brownmillerite Sr2In2O5 [Ima2] by PBEsol → algebraically smallest principal piezoelectric strain constant under a polar-axis field -7.5 pC/N, max. thickness-shear k² 7.0 %, maximum e<sub>31</sub>,f 1.02 C/m2, max. harvester FoM e<sub>31</sub>,f²/ε 7.1 GPa